Calculated properties

Crystal	Symmetry	Method	Remark	Result
Ca1 I4 Sr1	P2/m	rVV10	-	conventional cell volume 254.5 Å³; number of formula units Z 1
Au7 Cu1	Cmmm	HISS	doubtful: it relaxed to a cell whose proportions differ from the given one's by over 8%	volume of the unit cell (16 atoms) 270.5 Å³
Ba1 Ca1 Sb2 Zn1	Cmc21	PBEsol	-	volume of the conventional unit cell (20 atoms) 606.7 Å³
GaSe	Cm	PBE+D3(BJ)	-	unit cell volume (Z = 4) 195.4 Å³; volume per atom 24.42 Å³
Cd4ZnSeTe4	I-4m2	SOGGA	-	unit cell volume 626.1 Å³; number of atoms in the cell 20
Pd4 Pt3 Sn1	C2/m	r2SCAN	-	conventional cell volume 249.0 Å³; number of formula units Z 2
Cr1 Mg1 O4	P21/c	r2SCAN	-	volume of the conventional unit cell (Z = 4) 575.9 Å³
As1 B2 N1	P3m1	PBEsol	-	unit-cell volume (Z = 1) 38.64 Å³
Si1 Te4 Zn2	I-42m	r2SCAN	-	volume of the conventional unit cell (14 atoms) 427.1 Å³; volume per atom 30.51 Å³
Au2 K2 Sb1 Te1	P-6m2	r²SCAN+rVV10	-	unit cell volume (Z = 1) 184.9 Å³; volume per atom 30.81 Å³
Be1 S4 Zn3	P3m1	SevenNet-0 (machine-learned potential)	-	unit cell volume (Z = 1) 150.9 Å³
Hf2 Ni1 Si4 Zr1	Pm	MACE-MPA-0 (machine-learned potential)	-	conventional cell volume 129.7 Å³; number of formula units Z 1; volume per atom 16.21 Å³
ordered FrMnBr2.5Cl0.5	Amm2	r²SCAN+rVV10	not the ground state	conventional cell volume 641.1 Å³; number of atoms in the cell 20
Cu1 F6 V1	P-1	r²SCAN+U	-	unit cell volume 97.52 Å³; number of atoms in the cell 8
Ag1 Cu1 In2	Pmm2	PBEsol	-	volume of the conventional unit cell 74.75 Å³; number of atoms in the cell 4; volume per atom 18.69 Å³
Ag5 Cu3 Pd1	Imm2	PBEsol	-	unit cell volume (Z = 2) 265.4 Å³
Nb1 S6 Ta2 W1	R3	HSE06	-	unit cell volume (hexagonal axes) 520.2 Å³; number of formula units Z 3; volume per atom 17.34 Å³
Ce2 H4 S1	R-3m	r2SCAN	-	unit-cell volume (hexagonal axes) 293.6 Å³; number of formula units Z 3
MgTa5C6	C2/m	r2SCAN	-	unit cell volume (Z = 2) 265.9 Å³
Co2 Ge2 Tm1	I4/mmm	SOGGA	-	unit cell volume (10 atoms) 150.3 Å³
calcite-type CdCO3	-	PET-MAD (a learned potential that was trained on r²SCAN), at its own relaxed structure and not DFT's	-	volume of the conventional unit cell (hexagonal axes) 344.7 Å³; number of formula units Z 6
Hf1 Mo1 O4	Pc	PBE	-	unit cell volume (12 atoms) 134.3 Å³
Cd1 Te1	Cmc21	LDA	-	unit cell volume 260.5 Å³; number of atoms in the cell 8; volume per atom 32.56 Å³
CaC2N2S2	C2/c	PET-OMAD-S (machine-learned potential)	-	unit cell volume (28 atoms) 467.7 Å³